DFT (r2SCAN) run on AgMnOSe (space group P4/nmm) finished: Se 4p electron count per atom (filled states) = 4.8, Se 4p-band center vs. EF (occupied states) = -2.68 eV
DFT (r2SCAN) run on SrMg6Ga2 (space group P4/mmm, No. 123) finished: Ga 4s electron count per atom (filled states) = 1.5, Ga 4s-band center vs. EF (occupied states) = -6.14 eV, Ga 4p electron count per atom (filled states) = 3.3, Ga 4p-band center vs. EF (occupied states) = -1.89 eV
DFT (r2SCAN) run on Zr2Co (space group C2/m) finished: Zr 4d electron count per atom (filled states) = 3.1, Zr 4d-band center vs. EF (occupied states) = -1.89 eV, Co 3d electron count per atom (filled states) = 7.9, Co 3d-band center vs. EF (occupied states) = -2.01 eV
DFT (r2SCAN) run on SrCaPdCu (space group Amm2, No. 38) finished: Pd 4d electron count per atom (filled states) = 9.7, Pd 4d-band center vs. EF (occupied states) = -2.86 eV, Cu 3d electron count per atom (filled states) = 9.9, Cu 3d-band center vs. EF (occupied states) = -2.83 eV
r2SCAN+U run on BaCo2(PO4)2·H2O (space group C2, No. 5) finished: P 3p electron count per atom (filled states) = 1.0, phosphorus 3p band centre (filled states only, valence band top at zero) = -5.43 eV, O 2p electron count per atom (filled states) = 5.1, oxygen 2p band centre (filled states only, valence band top at zero) = -3.45 eV
r2SCAN+rVV10 run on C5H4MnN2O5 (space group P2_1, No. 4) finished: Mn 3d electron count per atom (filled states) = 5.2, manganese 3d band centre (filled states only, valence band top at zero) = -1.67 eV, C 2p electron count per atom (filled states) = 2.1, carbon 2p band centre (filled states only, valence band top at zero) = -6.81 eV, O 2p electron count per atom (filled states) = 4.8, oxygen 2p band centre (filled states only, valence band top at zero) = -5.07 eV
r2SCAN+rVV10 run on C10H13O11Pr (space group P-1, No. 2) finished: O 2p electron count per atom (filled states) = 4.8, oxygen 2p band centre (filled states only, valence band top at zero) = -3.69 eV
DFT (r2SCAN) run on SrAg4Ga2 (space group Cmmm, No. 65) finished: Ag 4d electron count per atom (filled states) = 9.8, Ag 4d-band center vs. EF (occupied states) = -4.96 eV, Ga 4s electron count per atom (filled states) = 1.4, Ga 4s-band center vs. EF (occupied states) = -6.59 eV, Ga 4p electron count per atom (filled states) = 2.8, Ga 4p-band center vs. EF (occupied states) = -2.46 eV
r2SCAN+rVV10 run on CsGdMgSe3 (space group Cmcm) finished: Cs 5p electron count per atom (filled states) = 6.0, cesium 5p band centre (filled states only, valence band top at zero) = -7.69 eV, Gd 5d electron count per atom (filled states) = 1.8, Gd 4f electron count per atom (filled states) = 7.1, gadolinium 4f band centre (filled states only, valence band top at zero) = -4.26 eV, Se 4p electron count per atom (filled states) = 5.0
r2SCAN+U run on CaVF6 (space group P-1, No. 2) finished: V 3d electron count per atom (filled states) = 2.7, vanadium 3d band centre (filled states only, valence band top at zero) = -4.21 eV, F 2p electron count per atom (filled states) = 5.6, fluorine 2p band centre (filled states only, valence band top at zero) = -4.04 eV
DFT (r2SCAN) run on CaYPd2 (space group P4/mmm) finished: Y 4d electron count per atom (filled states) = 2.0, Y 4d-band center vs. EF (occupied states) = -2.36 eV, Pd 4d electron count per atom (filled states) = 9.5, Pd 4d-band center vs. EF (occupied states) = -3.16 eV
DFT (r2SCAN) run on Ag8As (space group I4/mmm, No. 139) finished: Ag 4d electron count per atom (filled states) = 9.9, Ag 4d-band center vs. EF (occupied states) = -4.73 eV, As 4s electron count per atom (filled states) = 1.9, As 4s-band center vs. EF (occupied states) = -10.75 eV, As 4p electron count per atom (filled states) = 4.0, As 4p-band center vs. EF (occupied states) = -3.31 eV
r2SCAN+rVV10 run on NiScInTe3 (space group Cmcm, No. 63) finished: In 5p electron count per atom (filled states) = 1.3, Te 5s electron count per atom (filled states) = 1.8, Te 5s-band center vs. EF (occupied states) = -11.39 eV, Te 5p electron count per atom (filled states) = 4.4, Te 5p-band center vs. EF (occupied states) = -2.99 eV
DFT (r2SCAN) run on La6Ni3Cu (space group P2_1/m, No. 11) finished: Cu 3d electron count per atom (filled states) = 9.7, Cu 3d-band center vs. EF (occupied states) = -3.30 eV
DFT (r2SCAN) run on FeRh4In3 (space group P4/mmm, No. 123) finished: In 5p electron count per atom (filled states) = 2.1, In 5p-band center vs. EF (occupied states) = -4.19 eV
r2SCAN+rVV10 run on Sc2CBr2 (space group R-3m) finished: Sc 3d electron count per atom (filled states) = 1.7, C 2p electron count per atom (filled states) = 3.6, carbon 2p band centre (filled states only, valence band top at zero) = -1.02 eV, Br 4p electron count per atom (filled states) = 5.4, bromine 4p band centre (filled states only, valence band top at zero) = -3.24 eV